First-principles data

compound & symmetry & system & functional & result \\
\hline
Ga2 Mg1 O4 & R3m & - & GGA-PBEsol & energy of formation -2.23 eV/atom \\
Ba2CuO2I & R-3m & - & PET-OMAD-S (machine-learned potential) & lowest optical phonon at the zone centre (negative if imaginary) 38.66 cm⁻¹; mean lattice thermal conductivity at 300 K 2.225 W/(m K); lattice thermal conductivity across the c axis at 300 K 2.416 W/(m K); lattice thermal conductivity along the c axis at 300 K 1.843 W/(m K); mean lattice thermal conductivity at 300 K with a single isotope of each element 2.230 W/(m K) \\
SrHI3O9 & P21/c & on the r2SCAN structure & evGW0 & theoretical least direct gap 5.61 eV \\
Ag1 Ca2 Rh4 Sb3 & P$\bar{4}$m2 & - & r²SCAN & resistivity times mean free path along worst axis 21.5 ×10⁻¹⁶ Ω m² \\
Ag1 Bi1 Ca1 & Pnma & - & r²SCAN+rVV10 & reflectance (450 nm) 54 %; reflectance (550 nm) 51 %; reflectance (633 nm) 46 %; reflectance (650 nm) 45 % \\
Ba2 Ni1 S5 Zr1 & Cmc2$_1$ & at 600 K & r²SCAN+rVV10 & lattice thermal conductivity (a) 1.8 W/(m K); lattice thermal conductivity (b) 0.57 W/(m K); lattice thermal conductivity (c) 0.68 W/(m K) \\
Al2 Au1 Ni1 & R3m & - & HSE & energy of formation -0.15 eV/atom \\
Fe1 Hf1 Ru1 Sn1 & F$\bar{4}$3m & at 600 K & r²SCAN & frequency below which heat is carried in 100 nm grains (50%) 103 cm-1; frequency below which heat is carried in 100 nm grains (90%) 172 cm-1 \\